Within r2SCAN + SOC, SrMnGe (P4/nmm) is found to have an anisotropy constant K of 0.37 MJ/m³ and a magnetocrystalline energy of 0.17 meV per magnetic atom.

Within r2SCAN + SOC, Zn2MnTe3 (P3m1) is found to have an anisotropy constant K of 0.079 MJ/m³ and a magnetocrystalline energy of 0.086 meV per magnetic atom.

Within r2SCAN + SOC, Sr10MgRu4O20 (I4/m) is found to have an anisotropy constant K of 1.29 MJ/m³ and a magnetocrystalline energy of 0.96 meV per magnetic atom.

Within r2SCAN + SOC, tetragonal MnPt6Zn (#123) is found to have an anisotropy constant K of -1.69 MJ/m³, a magnetocrystalline energy of -1.2 meV per magnetic atom and a spin-only saturation magnetization μ₀M_s of 0.43 T.

tetragonal FeGa2Ru3 (#123) was studied in r2SCAN + SOC, where its anisotropy constant K equals 0.39 MJ/m³ and its magnetocrystalline energy equals 0.19 meV per magnetic atom.

TaMn2Pt9 (P4/mmm) was studied in r2SCAN + SOC, where its anisotropy constant K equals -1.90 MJ/m³, its magnetocrystalline energy equals -1.1 meV per magnetic atom and its spin-only saturation magnetization μ₀M_s equals 0.63 T.

tetragonal Cu2Pt9Rh (#123) was studied in r2SCAN + SOC, where its anisotropy constant K equals 1.54 MJ/m³ and its magnetocrystalline energy equals 1.7 meV per magnetic atom.

Within r2SCAN + SOC, tetragonal MgMn5S8 (#119) is found to have an anisotropy constant K of -0.73 MJ/m³, a magnetocrystalline energy of -0.24 meV per magnetic atom and a spin-only saturation magnetization μ₀M_s of 0.21 T.